Simulation summary

amorphous Te76Sb16Se8 by r2SCAN+rVV10 (remark: a learned potential made the glass; this method failed its lab check; its conductivities tend to be low) => κ at room temperature in the Allen-Feldman model 0.158 W/mK, thermal diffusivity α at room temperature 0.137 mm²/s
amorphous HfO2-ZrO2-Lu2O3-TiO2 (30.9 mol% ZrO2, 8.5 mol% TiO2 and 6.4 mol% Lu2O3, balance HfO2) by r2SCAN+rVV10 (remark: a learned potential made the glass; this method failed its lab check; its conductivities tend to be low) => κ at room temperature in the Allen-Feldman model 0.864 W/mK, thermal diffusivity α at room temperature 0.341 mm²/s
amorphous Ta2O5-doped HfO2 (12.4 mol% Ta2O5) by r2SCAN+rVV10 (remark: a learned potential made the glass; this method failed its lab check; its conductivities tend to be low) => κ at room temperature in the Allen-Feldman model 0.808 W/mK, thermal diffusivity α at room temperature 0.327 mm²/s
amorphous AlHfOxNy (Al:Hf = 57:43, O:N = 95:5) by r2SCAN+rVV10 (remark: a learned potential made the glass; this method failed its lab check; its conductivities tend to be low) => κ at room temperature in the Allen-Feldman model 0.896 W/mK, thermal diffusivity α at room temperature 0.356 mm²/s
amorphous Te53As39Ge8 by r2SCAN+rVV10 (remark: a learned potential made the glass; this method failed its lab check; its conductivities tend to be low) => κ at room temperature in the Allen-Feldman model 0.133 W/mK, thermal diffusivity α at room temperature 0.107 mm²/s
amorphous Se55Ge25Sb14Te6 by r2SCAN+rVV10 (remark: a learned potential made the glass; this method failed its lab check; its conductivities tend to be low) => κ at room temperature in the Allen-Feldman model 0.156 W/mK, thermal diffusivity α at room temperature 0.118 mm²/s
amorphous Se55Ge28Sb17 by r2SCAN+rVV10 (remark: a learned potential made the glass; this method failed its lab check; its conductivities tend to be low) => κ at room temperature in the Allen-Feldman model 0.168 W/mK, thermal diffusivity α at room temperature 0.122 mm²/s
amorphous Al2O3-TeO2 (26.6 mol% Al2O3, balance TeO2) by r2SCAN+rVV10 (remark: a learned potential made the glass; this method failed its lab check; its conductivities tend to be low) => κ at room temperature in the Allen-Feldman model 0.575 W/mK, thermal diffusivity α at room temperature 0.276 mm²/s